Calculated properties

## In2Ga2AlP5 (No. 44)
r2SCAN+D3(BJ)-ATM results
cell volume V: 442.4 Å³
number of formula units Z: 2
volume per atom: 22.12 Å³

## LiNbO3-type zinc tin trioxide (No. 161)
MACE-MPA-0 (machine-learned potential) results
unit-cell volume (hexagonal axes): 351.2 Å³
number of atoms in the cell: 30
volume per atom: 11.71 Å³

## Hg3Al6Ge2SiAs12 (I222)
r2SCAN+rVV10 results
cell volume (Z = 2): 1129 Å³

## Ga2AlSb3 (No. 12)
PBEsol results
unit cell volume: 271.7 Å³
number of atoms in the cell: 12

## delafossite CuRhO2 (No. 166)
r2SCAN+U results
conventional cell volume (hexagonal axes, 12 atoms): 140.8 Å³

## Hf2PtSi2 (No. 127)
PET-OMat-S (machine-learned potential) results
cell volume: 165.5 Å³
number of formula units Z: 2

## La3N2Se (C2/m)
r2SCAN results
unit-cell volume (12 atoms): 258.0 Å³
volume per atom: 21.50 Å³

## LaYFe2CSi2 (No. 8)
r2SCAN results
cell volume V (14 atoms): 231.6 Å³

## tungsten diphosphide (No. 36)
PBEsol results
cell volume: 173.9 Å³
number of formula units Z: 4

## hcp molybdenum
PBEsol results
unit cell volume: 31.16 Å³
number of atoms in the cell: 2

## La2FeNiO6 (No. 148)
rVV10 results
unit cell volume (hexagonal axes): 356.4 Å³
number of formula units Z: 3

## B1 cadmium(II) selenide
RPBE results
conventional cell volume (Z = 4): 194.6 Å³

## HfNbFe (No. 74)
PET-OMat-S (machine-learned potential) results
unit cell volume (12 atoms): 202.8 Å³

## Mg2CdIr9 (No. 44)
MACE-MPA-0 (machine-learned potential) results
unit cell volume (Z = 2): 358.7 Å³

## Ru3As4Te2 (No. 58)
r2SCAN+rVV10 results
volume of the conventional unit cell: 336.2 Å³
number of atoms in the cell: 18
volume per atom: 18.68 Å³

## Ru2PdNiSiGe3 (No. 8)
PBEsol results
volume of the unit cell (Z = 4): 453.6 Å³

## titanium (No. 225)
PBEsol results
cell volume: 66.82 Å³
number of atoms in the cell: 4

## aluminium nitride
MACE-MPA-0 (machine-learned potential) results
volume of the unit cell (Z = 2): 42.71 Å³

## La3AgMn4O12 (No. 3)
r2SCAN+U results
unit cell volume: 229.2 Å³
number of atoms in the cell: 20

## CuAuIn2Te4 (No. 82)
LDA results
volume of the unit cell: 494.1 Å³
number of formula units Z: 2

## ordered Ge1.5Si0.5C (No. 1)
PBEsol results
unit cell volume: 87.81 Å³
number of atoms in the cell: 6

## NaAl2Br8 (C2/m)
r2SCAN+rVV10 results
unit cell volume (Z = 2): 698.1 Å³
volume per atom: 31.73 Å³

## LN-type zinc metatitanate
PBE+U results
volume of the unit cell (hexagonal axes): 319.9 Å³
number of formula units Z: 6

## Ag2MgSnS4 (No. 121)
PBEsol results
cell volume V (16 atoms): 372.2 Å³